First-principles data

r2SCAN meta-GGA run on Ni3Rh4Ge (space group I4/mmm) finished: hull distance = 50 meV per atom, cohesive energy per atom = 5.08 eV atom⁻¹, density of states at the Fermi level = 0.61 per eV per atom, bare linear specific-heat coefficient γ_b = 11.52 mJ/(mol K²), density ρ = 10.73 g/cc
r2SCAN meta-GGA run on ZnS (zinc monosulfide) (space group P3m1) finished: vibrational entropy at 50 K = 6.0 J/(mol K), vibrational entropy at 100 K = 18.6 J/(mol K), vibrational entropy at 200 K = 41.6 J/(mol K), vibrational entropy at 298 K = 58.8 J/(mol K), vibrational entropy at 600 K = 91.8 J/(mol K), vibrational entropy at 1000 K = 116.8 J/(mol K) [experiment: ZnS (sphalerite, F-43m): standard entropy = 13.77 cal/(mol K) (298.15 K)]